First-principles data

## Sr8Ni4O15 (space group C2/m)
DFT (r2SCAN) results
oxygen p-band centre (occupied states only): -2.02 eV